{"formula": "CuBe2CoO4", "sg": "P-3m1, No. 164", "xc": "r2SCAN+U, harmonic, at constant volume", "harmonic heat capacity at 298 K by r2SCAN+U [J/(mol K)]": 122.4}